DFT results

When MgPTe3 (R-3) is calculated with r2SCAN+rVV10, the conventional cell volume (hexagonal axes) is 899.1 Å³, the number of formula units Z is 6 and the volume per atom is 29.97 Å³. We ran BEEF-vdW on Cd5 Hg1 S4 Se2 (C2, No. 5) and found that its conventional cell volume (Z = 2) is 600.6 Å³. We ran r2SCAN+rVV10 on As1 La1 Te1 (Pnma, No. 62) and found that its conventional cell volume (12 atoms) is 341.5 Å³. We ran r2SCAN+rVV10 on Ac1 Ga1 Se2 (P2<sub>1</sub>/m, No. 11) and found that its conventional cell volume is 213.4 Å³ and its number of atoms in the cell is 8. We ran EAM (force field) on Al1 Cu2 Ni1 (I-4m2, No. 119) and found that its conventional cell volume (8 atoms) is 103.5 Å³. We ran PBEsol on Cu1 La1 S3 Sr1 (Cmcm, No. 63) and found that its conventional cell volume is 549.3 Å³ and its number of formula units Z is 4. We ran r2SCAN+D3(BJ) on Ir1 Rh2 Ti3 (P4/mmm, No. 123) and found that its conventional cell volume (Z = 1) is 87.17 Å³. We ran PBEsol on FePd (Pm-3m) (remark: not the ground state) and found that its conventional cell volume (Z = 1) is 27.14 Å³. We ran PBEsol on Ni3Sn2Sb2 (Cm) and found that its conventional cell volume is 248.8 Å³ and its number of formula units Z is 2. We ran PET-OMat-S (machine-learned potential) on Lu2 Mg1 N1 (P6<sub>3</sub>/mmc, No. 194) and found that its conventional cell volume (8 atoms) is 162.6 Å³. We ran PET-MAD-S 1.6+D3(BJ) (machine-learned potential) on Ag1 B2 Cu1 S4 (I-4, No. 82) and found that its conventional cell volume (16 atoms) is 238.7 Å³. When Ge1 Mg4 O8 Si1 (P3m1, No. 156) is calculated with rigid-ion Morse (force field), the conventional cell volume is 155.3 Å³ and the number of atoms in the cell is 14.